Calculated properties

## Sc2Te3 in C2/m
r2SCAN results
total magnetic moment per formula unit: 0.00 μB

## Sc2ZrWReOs3 in Pmm2
r2SCAN results
net magnetic moment per formula unit: 0.00 μB

## MgBCH in P2/c, No. 13
r2SCAN results
magnetic moment per formula unit: 0.00 μB

## Li3Pt2BC in P-6m2, No. 187
r2SCAN+rVV10 results
magnetic moment per formula unit: 0.00 μB